Crystal & Symmetry & Method & Absorption of a small sphere in water (400 to 700 nm) [μm²/μm³] & Absorption of a small sphere in water (700 to 1350 nm) [μm²/μm³] \\
\hline
Ir4YLaSi4 & No. 123 & DFT (r2SCAN) & 16 & 5.7 \\
YRh2Zn10 & Fmmm & DFT (r2SCAN) & 18 & 3.7 \\
HfMgSc2 & No. 123 & DFT (r2SCAN) & 20 & 5.9 \\
GaPdLu & No. 62 & DFT (r2SCAN) & 24 & 5.7 \\
ZnNi4La & No. 65 & DFT (r2SCAN) & 18 & 4.1 \\
SnPdHf & No. 186 & DFT (r2SCAN) & 10 & 3.4 \\
A-site-ordered Mn2LaBaO6 & - & r²SCAN+U & 14 & 23 \\
VSc3O & No. 123 & DFT (r2SCAN) & 17 & 5.8 \\
ZnSr2P & No. 38 & r²SCAN+rVV10 & 15 & 8.5 \\
C15 Laves phase Ru2Gd & No. 227 & DFT (r2SCAN) & 13 & 2.8 \\
LaMg9Rh3 & C2/m & DFT (r2SCAN) & 21 & 4.9 \\
InAu5Ba & No. 166 & DFT (r2SCAN) & 22 & 4.0 \\
PtLa2Si & No. 38 & DFT (r2SCAN) & 19 & 5.2 \\
Zr5Hf2Sc2 & No. 12 & DFT (r2SCAN) & 18 & 4.9 \\
PdCa2Si2 & No. 127 & DFT (r2SCAN) & 15 & 3.6 \\
AlZn3Cu4Ca2 & No. 115 & DFT (r2SCAN) & 28 & 2.2 \\